r²SCAN run on orthorhombic V₃WRu₂ (Cmmm) finished: mean Bader charge (V) = 1.00 e, mean Bader charge (W) = -0.66 e, mean Bader charge (Ru) = -1.17 e